Compound  Space group  Case  Method  Remark  Result
ZrNiGe  P63mc  -  r²SCAN  -  resistivity times mean free path, ρλ (along c) 60.49 10⁻¹⁶ Ω m²
TaPt9Sn2  P4/mmm  -  r²SCAN  -  energy of formation -0.51 eV/atom
wurtzite CdSe  P63mc  Ta on Cd's site  DD-RSH-CAM  further charges may be stable  zero phonon line (hole capture at charge +1) 1.22 eV; relaxation energy (hole capture at charge +1) 0.33 eV; mean phonon energy (hole capture at charge +1) 24 meV; lower bound on the Huang Rhys factor (hole capture at charge +1) 14.1; classical barrier to nonradiative capture (hole capture at charge +1) 0.59 eV; emission peak if radiative (hole capture at charge +1) 0.89 eV
ScTaCo2Sb2  Pmn21  -  r²SCAN  -  mean Bader charge (Sc) 1.50 e; mean Bader charge (Ta) 1.25 e; mean Bader charge (Co) -0.89 e; mean Bader charge (Sb) -0.49 e
HfRh2Pd  P4/mmm  -  GGA-PBEsol  -  elastic Debye temperature 394.5 K
Ag2Cu2TiSe4  I-42m  -  GGA-PBEsol  -  bulk modulus 62 GPa
Mo2WRu3Ni6  C2/m  -  vdW-DF  doubtful: it includes the strain energy of another functional's geometry  energy of formation 0.03 eV/atom
La4PtTe3  Cmmm  -  r2SCAN+rVV10  -  resistivity times mean free path along worst axis 65.6 ×10⁻¹⁶ Ω m²
LaMgAl4  P6/mmm  -  r²SCAN  -  energy of formation -0.33 eV/atom
Co5Ni2Rh  Pmmn  -  r²SCAN  -  field gradient Vzz (Ni) 0.58 ×10²¹ V/m²; field gradient's asymmetry (Ni) 0.30; quadrupole coupling size (Ni) 2.25 MHz; highest NQR line (Ni) 1.14 MHz; field gradient Vzz (Rh) 0.91 ×10²¹ V/m²; field gradient's asymmetry (Rh) 0.93
HfTi5N5  C2/m  -  r²SCAN  without LO-TO splitting  top optical phonon 663 cm-1
HgMoO4  C2/c  -  r2SCAN shifted to the HSE06 gap  -  refractive index at 589 nm (along b) 2.21; refractive index at 589 nm (along c) 2.26; refractive index at 589 nm (perpendicular to the bc plane) 2.54